Cl₆LiNa₂Tl (R3) | HSE06 | calculated Eg^dir 3.87 eV | calculated band gap including spin-orbit coupling 3.83 eV | calculated Eg^dir (with SOC) 3.85 eV
BBeLiO₃ (P2₁/c) | PBE0 | calculated Eg^dir 9.06 eV | crystal density 2.54 g/cm³ | decomposition energy (negative if stable) 57 meV atom⁻¹
BO₃Sb (Cc) | HSE06 | calculated Eg^dir 4.96 eV | calculated band gap including spin-orbit coupling 4.66 eV | calculated Eg^dir (with SOC) 4.85 eV
Cu3(PO4)2 (P-1) | HSE06 | calculated Eg^dir 3.80 eV
Bi₂Rb₃Te₆U (C2/m) | HSE06 | calculated Eg^dir 1.52 eV
Au₂BaGeS₂Se₂ (C2) | HSE06 | calculated Eg^dir 1.45 eV | calculated band gap including spin-orbit coupling 1.36 eV | calculated Eg^dir (with SOC) 1.41 eV
CaCl₆ErIn (P3̄1c) | HSE06 (remark: 4f levels left out) | calculated Eg^dir 4.69 eV
Li2CaNb4O8 (P-62m) | HSE06 | calculated Eg^dir 2.41 eV | crystal density 5.55 g/cm³ | decomposition energy (negative if stable) 69 meV atom⁻¹
Ag₃Cl₂F₆Mn (C2/m) | HSE06 | calculated Eg^dir 0.05 eV
CrCuS₄Sn (Imma) | HSE06 | calculated Eg^dir 1.27 eV | calculated band gap including spin-orbit coupling 1.27 eV [experiment: CrCuS4Sn (cubic, Fd-3m): band gap 0.9 eV]
Ba2Ca2BiSbS (I4mm) | GW (G0W0 from r2SCAN) | calculated Eg^dir 1.37 eV | quasiparticle weight at the valence band maximum 0.76 | renormalisation factor Z at the conduction-band minimum 0.77 | calculated band gap including spin-orbit coupling 0.97 eV | calculated Eg^dir (with SOC) 0.97 eV
K2SO3 (P-3m1) | HSE06 | calculated Eg^dir 6.57 eV
CsO₈SbV₂ (P3̄) | HSE06 | calculated Eg^dir 4.59 eV | calculated band gap including spin-orbit coupling 4.45 eV | calculated Eg^dir (with SOC) 4.59 eV
HfSnS4 (P2/c) | HSE06+D3 | calculated Eg^dir 1.39 eV | crystal density 5.41 g/cm³
AlCoRuTi (F4̄3m) | r²SCAN | calculated Eg^dir 0.15 eV
Mn₃NiO₁₂Y₄ (P1̄) | HSE06 | calculated Eg^dir 1.83 eV